hafnium nickel antimonide (Hf<sub>6</sub>NiSb<sub>2</sub>) (P-62m, No. 189) / r2SCAN with spin-orbit coupling / mean spin splitting at the Fermi level in r2SCAN 28 meV
BaPdSn<sub>3</sub> intermetallic (I4mm, No. 107) / r2SCAN with spin-orbit coupling / mean spin splitting at the Fermi level in r2SCAN 59 meV